Computed values

| compound | symmetry | functional | result |
|---|---|---|---|
| Zn3AgPd4La2 | P-4m2 | DFT (r2SCAN) | ΔE_hull 49 meV per atom; E_coh per atom 3.77 eV atom⁻¹; electronic DOS g(E_F) 0.45 per eV per atom; bare electronic specific heat coefficient γ 10.7 mJ/(mol K²); mass per unit volume 8.54 g cm⁻³ |
| Nb3MgCa4N8 | R-3m | DFT (r2SCAN) | ΔE_hull 49 meV per atom; E_coh per atom 5.57 eV atom⁻¹; electronic DOS g(E_F) 0.15 per eV per atom; bare electronic specific heat coefficient γ 5.6 mJ/(mol K²); mass per unit volume 4.91 g cm⁻³ |
| MnZr8 | I4/mmm | DFT (r2SCAN) | ΔE_hull 92 meV per atom; E_coh per atom 5.35 eV atom⁻¹; electronic DOS g(E_F) 1.27 per eV per atom; bare electronic specific heat coefficient γ 27.00 mJ/(mol K²); mass per unit volume 6.43 g cm⁻³ |
| Cu2MnTi3P6O24 | P1 | r2SCAN+U | ΔE_hull 39 meV per atom; electronic DOS g(E_F) 0.29 per eV per atom; bare electronic specific heat coefficient γ 24.8 mJ/(mol K²); mass per unit volume 3.38 g cm⁻³ |
| Be4OsSi | F-43m | DFT (r2SCAN) | ΔE_hull 0.0 meV per atom; E_coh per atom 5.02 eV atom⁻¹; electronic DOS g(E_F) 0.004 per eV per atom; bare electronic specific heat coefficient γ 0.06 mJ/(mol K²); mass per unit volume 7.82 g cm⁻³; E_form (SOC) -0.344 eV atom⁻¹ |
| PtCoO2 | R-3m | DFT (r2SCAN) | ΔE_hull 0.0 meV per atom; E_coh per atom 5.10 eV atom⁻¹; electronic DOS g(E_F) 0.10 per eV per atom; bare electronic specific heat coefficient γ 0.92 mJ/(mol K²); mass per unit volume 11.61 g cm⁻³; E_form (SOC) -1.074 eV atom⁻¹ |
| InRu6La12 | Im-3 | DFT (r2SCAN) | ΔE_hull 73 meV per atom; E_coh per atom 4.88 eV atom⁻¹; electronic DOS g(E_F) 0.95 per eV per atom; bare electronic specific heat coefficient γ 42.6 mJ/(mol K²); mass per unit volume 7.20 g cm⁻³ |
| Ni7P3 | R-3 | DFT (r2SCAN) | ΔE_hull 31 meV per atom; E_coh per atom 4.73 eV atom⁻¹; electronic DOS g(E_F) 0.42 per eV per atom; bare electronic specific heat coefficient γ 9.9 mJ/(mol K²); mass per unit volume 7.49 g cm⁻³ |
| Fe5ThP3 | Pnma | DFT (r2SCAN) | ΔE_hull 63 meV per atom; E_coh per atom 4.94 eV atom⁻¹; electronic DOS g(E_F) 0.49 per eV per atom; bare electronic specific heat coefficient γ 10.35 mJ/(mol K²); mass per unit volume 8.09 g cm⁻³; E_form (SOC) -0.556 eV atom⁻¹ |
| PaNiLa2S5 | Cmc21 | DFT (r2SCAN) | ΔE_hull 81 meV per atom; E_coh per atom 5.75 eV atom⁻¹; electronic DOS g(E_F) 0.14 per eV per atom; bare electronic specific heat coefficient γ 2.97 mJ/(mol K²); mass per unit volume 6.12 g cm⁻³; E_form (SOC) -2.009 eV atom⁻¹ |
| AlGa2CuCa | I-4m2 | DFT (r2SCAN) | ΔE_hull 43 meV per atom; E_coh per atom 3.46 eV atom⁻¹; electronic DOS g(E_F) 0.36 per eV per atom; bare electronic specific heat coefficient γ 4.25 mJ/(mol K²); mass per unit volume 4.90 g cm⁻³ |
| Ir2La4Br | R-3m | r2SCAN+rVV10 | ΔE_hull 27 meV per atom; E_coh per atom 5.83 eV atom⁻¹; electronic DOS g(E_F) 0.59 per eV per atom; bare electronic specific heat coefficient γ 9.73 mJ/(mol K²); mass per unit volume 7.66 g cm⁻³; E_form (SOC) -1.009 eV atom⁻¹ |